At the SOGGA11 level, Hg2CdMgS4 (Pm, No. 6) shows a bulk modulus of 41 GPa.